| crystal | space group | method | result |
|---|---|---|---|
| KPrS<sub>2</sub> | R-3m | DFT-r2SCAN | conventional cell volume (hexagonal axes, Z = 3) 340.2 Å³ |
| HSeF | P1 | r2SCAN+rVV10 | volume of the conventional unit cell 91.08 Å³; number of atoms in the cell 6; volume per atom 15.18 Å³ |
| Co<sub>2</sub>Ni<sub>2</sub>PdPt<sub>3</sub> | Amm2 | DFT-PBEsol | unit cell volume 205.2 Å³; number of formula units Z 2 |
| AgAl<sub>3</sub> | C2/m | DFT-PBE | unit cell volume (Z = 2) 134.8 Å³ |
| IrMo<sub>12</sub>Rh<sub>3</sub> | Fm-3 | SevenNet-0 (machine-learned potential) | unit-cell volume (64 atoms) 993.8 Å³ |
| antifluorite Mg2Sn | Fm-3m | DFT-PBE | unit-cell volume 315.9 Å³; number of atoms in the cell 12 |
| Cr<sub>2</sub>V | C2/m | DFT-r2SCAN | conventional cell volume 142.3 Å³; number of atoms in the cell 12; volume per atom 11.86 Å³ |
| GaInTe<sub>3</sub> | C2/m | DFT-PBE | conventional cell volume (Z = 4) 669.7 Å³ |
| jadeite (AlNaO<sub>6</sub>Si<sub>2</sub>) | C2/c | MACE-MPA-0 (machine-learned potential) | cell volume V 419.4 Å³; number of formula units Z 4 |
| BCSc | P6<sub>3</sub>/mmc | PET-OMat-S (machine-learned potential) | unit cell volume (Z = 2) 54.03 Å³; volume per atom 9.005 Å³ |
| wurtzite InP | - | DFT (LDA) | unit cell volume 98.46 Å³; number of atoms in the cell 4 |
| CuSn<sub>4</sub> | P4/nbm | DFT (LDA) | volume of the unit cell 228.1 Å³; number of formula units Z 2 |
| Sc6RhP2 | P-62m | DFT-PBEsol | unit cell volume (Z = 1) 167.3 Å³ |
| δ-MoN | P6<sub>3</sub>mc | rev-vdW-DF2 | unit cell volume 160.4 Å³; number of atoms in the cell 16 |
| AgHfTi | P4/nmm | DFT-PBEsol | cell volume V (6 atoms) 109.4 Å³ |
| CSe2 | Pbcn | r2SCAN+D3(BJ) | unit cell volume (12 atoms) 355.8 Å³; volume per atom 29.65 Å³ |